Zn3TeO6 (zinc orthotellurate) [R3] by r2SCAN → slope of Eg versus pressure 34.3 meV/GPa, calculated bandgap volume deformation potential αV -5.75 eV, calculated dE_g^dir/d ln V -5.93 eV, bulk modulus 168 GPa
C14H14CoN2O4 [P-1] by r²SCAN+rVV10 → slope of Eg versus pressure -24.7 meV/GPa, calculated bandgap volume deformation potential αV 0.35 eV, calculated dE_g^dir/d ln V 0.34 eV, log-log slope of magnetic moment versus volume -0.01, bulk modulus 14.3 GPa